Calculated properties

compound & space group & method & entropy of lattice vibrations at 50 K [J/(mol K)] & entropy of lattice vibrations at 100 K [J/(mol K)] & entropy of lattice vibrations at 200 K [J/(mol K)] & entropy of lattice vibrations at 298 K [J/(mol K)] & entropy of lattice vibrations at 600 K [J/(mol K)] & entropy of lattice vibrations at 1000 K [J/(mol K)] \\
\hline
CuAl & Pmma, #51 & r²SCAN & 3.6 & 15.8 & 39.4 & 56.6 & 89.8 & 114.8 \\
FeCo3Al4 & P4/mmm, #123 & r²SCAN & 4.0 & 29.6 & 104.8 & 168.0 & 296.0 & 396.0 \\
BaCaZnSb2 & Cmc2_1, #36 & r2SCAN+rVV10 & 33.5 & 89.0 & 164.5 & 212.0 & 298.0 & 361.0 \\
Sr3FeRhO6 & R-3c, #167 & r2SCAN+U & 13 & 59 & 161 & 243 & 416 & 551 \\